Within PET-OMat-S (machine-learned potential), Cu2Li (space group I4/mmm) is found to have a conventional cell volume (6 atoms) of 72.81 Å³.
Hf3S8Zr (space group P-4m2) was studied in SevenNet-0 (machine-learned potential), where its unit-cell volume equals 245.9 Å³ and its number of formula units Z equals 1.
Br2SSr2 (space group R-3m) was studied in r2SCAN+rVV10, where its cell volume V (hexagonal axes, Z = 3) equals 488.4 Å³ and its volume per atom equals 32.56 Å³.
Within r2SCAN, AgCa2GaN (space group P21/m) is found to have a volume of the conventional unit cell (10 atoms) of 197.0 Å³ and a volume per atom of 19.70 Å³.
Al2Ga6N7P (space group Cm) was studied in PET-OMat-S (machine-learned potential), where its conventional cell volume equals 397.6 Å³ and its number of formula units Z equals 2.
Within r2SCANh, KNb2O6Rb (space group Cm) is found to have a cell volume V of 264.6 Å³ and a number of formula units Z of 2.
C-type lanthanum oxide was studied in revPBE, where its volume of the unit cell equals 1511 Å³, its number of atoms in the cell equals 80 and its volume per atom equals 18.89 Å³.
BrCl5Cs2Ge (space group I4mm) was studied in mBEEF, where its unit cell volume (18 atoms) equals 599.4 Å³ and its volume per atom equals 33.30 Å³.
Within MACE-MPA-0 (machine-learned potential), AlCuSSe (space group I212121) is found to have a conventional cell volume of 327.6 Å³ and a number of atoms in the cell of 16.
Within HSE06, CuHg6 (space group R-3m) is found to have a conventional cell volume (hexagonal axes) of 486.9 Å³ and a number of atoms in the cell of 21.
Y2InN3 (space group P4/mmm) was studied in r2SCAN+rVV10, where its cell volume equals 167.5 Å³, its number of formula units Z equals 2 and its volume per atom equals 13.96 Å³.
Within r2SCAN, Ba2TiNbO6 (space group P4/mmm) is found to have a cell volume of 132.9 Å³ and a number of atoms in the cell of 10.